Simulation summary

| Compound | Space group | Case | Theory | Result | experiment |
|---|---|---|---|---|---|
| Ge | P42/mnm | - | DFT (LDA) | shear modulus (Hill average) 35.99 GPa; Young's modulus (Hill average) 90.18 GPa; energy relative to the diamond structure 108.8 meV/atom; Poisson's ratio (Hill average) 0.253; Vickers hardness (empirical estimate) 5.434 GPa | Ge (Fd-3m): shear modulus = 52 GPa (300 K), Young's modulus = 133 GPa (single crystal, 298 K, whisker, along its axis); Ge (diamond, Fd-3m): Poisson's ratio = 0.27 (300 K), Knoop hardness = 800 kgf/mm² (298 K) |
| In3AlGa3SbAs6 | Cm, No. 8 | - | DFT-PBEsol | shear modulus (Hill average) 32.12 GPa; Young's modulus (Hill average) 81.64 GPa; highest zone-centre vibration of the computed cell 335.2 cm⁻¹; energy of mixing from In3Ga4SbAs6 and In3Al4SbAs6 in the Cm structure -0.349 meV/atom; Poisson's ratio (Hill average) 0.271; Vickers hardness (empirical estimate) 4.850 GPa | - |
| MgCd3Zn2Te6 | Cm, No. 8 | - | PET-OMat-S (machine-learned potential) | shear modulus (Hill average) 15.29 GPa; Young's modulus (Hill average) 40.23 GPa; highest zone-centre vibration of the computed cell 250.5 cm⁻¹; Poisson's ratio (Hill average) 0.316; longitudinal speed of sound in a polycrystal 3.314 km/s; transverse speed of sound in a polycrystal 1.720 km/s | - |
| Cd2Hg3SSeTe3 | Cm, No. 8 | - | SevenNet-0 (machine-learned potential) | shear modulus (Hill average) 9.16 GPa; Young's modulus (Hill average) 25.28 GPa; highest zone-centre vibration of the computed cell 230.8 cm⁻¹; energy of mixing from Cd5SSeTe3 and Hg5SSeTe3 in the Cm structure -1.985 meV/atom; Poisson's ratio (Hill average) 0.380; longitudinal speed of sound in a polycrystal 2.675 km/s | - |
| La2Pt | Pnma | - | PET-MAD-S 1.6 (machine-learned potential) | shear modulus (Hill average) 15.57 GPa; Young's modulus (Hill average) 42.57 GPa; Poisson's ratio (Hill average) 0.367; longitudinal speed of sound in a polycrystal 2.831 km/s; transverse speed of sound in a polycrystal 1.297 km/s; elastic Debye temperature 142.8 K | - |
| Al2SnTe | I-42d, No. 122 | - | PET-OMat-S (machine-learned potential) | shear modulus (Hill average) 23.37 GPa; Young's modulus (Hill average) 58.43 GPa; elastic constant C11 60.23 GPa; elastic constant C12 29.53 GPa; elastic constant C13 27.19 GPa; elastic constant C33 62.36 GPa | - |
| Co2AgCu | Cm | - | SevenNet-l3i5 (machine-learned potential) | shear modulus (Hill average) 48.28 GPa; Young's modulus (Hill average) 131.0 GPa; highest zone-centre vibration of the computed cell 280.9 cm⁻¹; energy relative to the P4mm order -5.941 meV/atom; Poisson's ratio (Hill average) 0.357; longitudinal speed of sound in a polycrystal 4.863 km/s | - |
| FeCo3Pd3 | R3m, No. 160 | - | EAM (force field) | shear modulus (Hill average) 58.98 GPa; Young's modulus (Hill average) 159.5 GPa; elastic constant C11 281.3 GPa; elastic constant C12 140.1 GPa; elastic constant C13 119.7 GPa; elastic constant C33 295.2 GPa | - |
| ZrIn6 | Fm-3m, No. 225 | - | PET-MAD-S 1.6 (machine-learned potential) | shear modulus (Hill average) 23.03 GPa; Young's modulus (Hill average) 59.91 GPa; elastic constant C11 78.81 GPa; elastic constant C12 35.72 GPa; elastic constant C44 24.08 GPa; Poisson's ratio (Hill average) 0.301 | - |
| Pb2SeS | P4/mmm | 1 + 1 superlattice | PET-MAD-S 1.6 (machine-learned potential) | shear modulus (Hill average) 24.96 GPa; Young's modulus (Hill average) 64.55 GPa; Poisson's ratio (Hill average) 0.293; longitudinal speed of sound in a polycrystal 3.319 km/s; transverse speed of sound in a polycrystal 1.795 km/s; elastic Debye temperature 196.0 K | - |
| Ga3AlP3Sb | Amm2, No. 38 | - | GFN1-xTB (tight binding) | shear modulus (Hill average) 33.13 GPa; Young's modulus (Hill average) 85.42 GPa; Poisson's ratio (Hill average) 0.289; Vickers hardness (empirical estimate) 5.003 GPa; longitudinal speed of sound in a polycrystal 5.280 km/s; transverse speed of sound in a polycrystal 2.876 km/s | - |
| TiOs | R-3m, No. 166 | - | PET-OMAD-S (machine-learned potential) | shear modulus (Hill average) 119.2 GPa; Young's modulus (Hill average) 305.8 GPa; elastic constant C11 406.5 GPa; elastic constant C12 147.6 GPa; elastic constant C44 112.9 GPa; Poisson's ratio (Hill average) 0.282 | - |
| HgCu5 | Amm2 | - | PET-MAD-S 1.6 (machine-learned potential) | shear modulus (Hill average) 27.97 GPa; Young's modulus (Hill average) 77.58 GPa; energy relative to the P-62m structure 28.65 meV/atom; Poisson's ratio (Hill average) 0.387; longitudinal speed of sound in a polycrystal 3.743 km/s; transverse speed of sound in a polycrystal 1.609 km/s | - |
| MgTaPt6 | Cmmm, No. 65 | - | PET-MAD-S 1.6 (machine-learned potential) | shear modulus (Hill average) 90.73 GPa; Young's modulus (Hill average) 235.5 GPa; highest zone-centre vibration of the computed cell 277.9 cm⁻¹; energy of mixing from TaPt3 and MgPt3 in the I4/mmm structure -27.89 meV/atom; Poisson's ratio (Hill average) 0.298; longitudinal speed of sound in a polycrystal 4.138 km/s | - |
| HgPo | P3121 | - | PET-MAD-S 1.6 (machine-learned potential) | shear modulus (Hill average) 8.25 GPa; Young's modulus (Hill average) 21.05 GPa; elastic constant C11 22.69 GPa; elastic constant C12 6.34 GPa; elastic constant C13 14.45 GPa; elastic constant C33 35.76 GPa | - |
| Hf4MnRh3 | P4/mmm, No. 123 | - | MACE-MPA-0 (machine-learned potential) | shear modulus (Hill average) 51.91 GPa; Young's modulus (Hill average) 140.6 GPa; elastic constant C11 222.7 GPa; elastic constant C12 123.8 GPa; elastic constant C13 136.5 GPa; elastic constant C33 208.9 GPa | - |